Simulation summary

formula, symmetry, method, r2SCAN E_g w/ SOC [eV]
Mg2SnSiAs4, I-4, r2SCAN+SOC, 1.55
C7H5Cl2NO2, No. 19, r2SCAN+SOC, 3.88
Tl2Ni(CN)4, No. 14, r2SCAN+SOC, 2.27
lithium tetracyanoborate, No. 215, r2SCAN+SOC, 6.86
K2CeBr2Cl4, C2/m, r2SCAN+SOC, 1.63
LiMgAsO4, No. 63, r2SCAN+SOC, 4.23
Sr3P2, I-42d, r2SCAN+SOC, 0.34
C6H6Br2O3, No. 15, r2SCAN+SOC, 3.32
SrAgVO4, No. 11, r2SCAN+SOC, 2.87
RbLiPbBr4, No. 11, r2SCAN+SOC, 3.16
CaAgAs, No. 129, r2SCAN+SOC, 0.10
C5H6N4O3, No. 14, r2SCAN+SOC, 1.67
Ca3Th2ZrN6, No. 12, r2SCAN+SOC, 1.04
HgCdCl2, No. 166, r2SCAN+SOC, 1.59
AcBiOSe2, No. 129, r2SCAN+SOC, 0.27
Ba6P2NBr3, No. 12, r2SCAN+SOC, 1.44